DFT results

formula & symmetry & method & field gradient Vzz (Cs) [×10²¹ V/m²] & field gradient Vzz (Li) [×10²¹ V/m²] & field gradient Vzz (Al) [×10²¹ V/m²] & field gradient Vzz (Br) [×10²¹ V/m²] & field gradient's asymmetry (Br) & quadrupole coupling size (Br) [MHz] \\
\hline
Cs2LiAlBr6 & Fm-3m & r²SCAN+rVV10 & 0.00 & 0.00 & 0.00 & 27.4 & 0.00 & 204 \\